## strontium nickel tungstate (100) surface in I4/m
r2SCAN+U+rVV10 results
surface energy: 1.38 J/m2